Ti2Sn3 (Cmce); r2SCAN, from the Fermi surface; ⟨ħω_p⟩ 2.21 eV
P₃PtSe₄Y₈ (R3̄m); r2SCAN; EFG Vzz (P) 0.42 ×10²¹ V/m²; asymmetry parameter η of the P EFG tensor 0.46
Mg3PdGa3Sn2 (P-62m); PBEsol; density of states N(E) averaged over approximately EF ± 0.2 eV 0.342 states/eV per atom
BBa₂Br₁₇Zr₆ (I4/m); r2SCAN with spin–orbit coupling; VB spin splitting 0.00 meV; valence-band spin-splitting constant 0.00 eV Å; spin splitting of the conduction band 0.00 meV; spin-splitting strength α in the conduction band 0.00 eV Å
SrAs (P-62m); r2SCAN+rVV10; in-plane (ab) hole effective mass 0.81 m_0; hole mass parallel to the c-axis 0.45 m_0
HfIrNi₂ (P4/mmm); r2SCAN; optical absorption per unit volume of a small spherical particle in water between 400 and 700 nm 7.2 μm²/μm³; optical absorption per unit volume of a small spherical particle in water between 700 and 1350 nm 3.6 μm²/μm³
BaCdO₂ (P4/nmm); mBJ (remark: doubtful); harmonic average of the effective mass of holes over crystal directions 1.299 m_0
F₆Hg₂OSi (Fd3̄m), (110) surface; r2SCAN; surface energy 0.30 J/m²